Ba2Cu5Si4(001) slab in No. 12 / r2SCAN (remark: on (001), N next to Ba and Cu, H to Cu) / E_ads(dissociated NH3, adjacent fragments, r2SCAN): -1.06 eV